SrMn2CrF8 (Cmmm) by HSE06 hybrid DFT → theoretical band gap 3.18 eV
Al₅Cu (P-62m, hexagonal) by optB88-vdW → theoretical band gap 0.00 eV
AsAuCu₂Se₄ (I-42m, tetragonal) by r2SCAN meta-GGA → theoretical band gap 0.00 eV
Po₂Te (P-3m1, trigonal) by rev-vdW-DF2 → theoretical band gap 0.00 eV